At the PBEsol+SOC level, NiRhPrGeSb (P4/nmm) (remark: another spin order may be lower) shows a net magnetic moment of 2.13 μB per formula unit.
At the r2SCAN level, RuCeSr$_2$O$_6$ (P2$_1$/c) shows a net magnetic moment of 0.00 μB per formula unit.
According to PBE, ZrAuN$_2$ (P6$_3$/mmc) has a net magnetic moment of 0.00 μB per formula unit.
According to r2SCAN, TcMgCN (R3m) has a net magnetic moment of 0.00 μB per formula unit.
According to PBEsol, AlFe$_2$ (I4/mcm) (remark: another spin order may be lower) has a net magnetic moment of 4.15 μB per formula unit.
According to r2SCAN+rVV10, In$_2$AuAgTe$_2$Se$_2$ (C2) has a net magnetic moment of 0.00 μB per formula unit.
At the r2SCAN+rVV10 level, CsPt4InSn4 (P-6m2) shows a net magnetic moment of 0.00 μB per formula unit.
At the PBEsol level, Pd$_2$PrO$_4$ (I4$_1$/a) (remark: 4f moments left out; the magnetic order is undecided) shows a net magnetic moment of 0.29 μB per formula unit.